Compound	Symmetry	Functional	Total spin moment per formula unit [μB]
potassium iodate	R3c, #161	r²SCAN+rVV10	0.00